Calculated properties

tetragonal Sr$_{2}$TaNb$_{4}$O$_{9}$ in P4/mmm was studied in r²SCAN, where its Ta 5d PDOS per atom integrated over occupied states equals 2.6, its occupied Ta 5d band centre relative to E$_{F}$ equals -6.68 eV, its Nb 4d PDOS per atom integrated over occupied states equals 3.5, its occupied Nb 4d band centre relative to E$_{F}$ equals -3.80 eV, its O 2p PDOS per atom integrated over occupied states equals 5.0 and its occupied O 2p band centre relative to E$_{F}$ equals -6.25 eV.
rhombohedral Ca$_{3}$Y$_{5}$Se$_{8}$ in R-3m was studied in r²SCAN, where its formation energy per atom equals -2.11 eV/atom.
Within r²SCAN, orthorhombic RbPbNpO$_{6}$ in Imma is found to have a main component V$_{zz}$ of the EFG tensor at Rb of -1.47 ×10²¹ V/m², an EFG asymmetry parameter η at the Rb site of 0.11, a magnitude of e²qQ/h at the Rb site of 4.74 MHz, a highest nuclear quadrupole resonance frequency of rubidium of 2.38 MHz, a main component V$_{zz}$ of the EFG tensor at Pb of -44.7 ×10²¹ V/m² and an EFG asymmetry parameter η at the Pb site of 0.06.
Within r2SCAN with HSE06 band edges, interstitial Hf in Ba2Hf3O8 in C2/m (remark: further charges may be stable) is found to have an ε(+3/+4) − E$_{v}$ of 3.95 eV, an E$_{c}$ − ε(+3/+4) of 1.76 eV, an ε(+2/+3) − E$_{v}$ of 4.86 eV and an E$_{c}$ − ε(+2/+3) of 0.84 eV.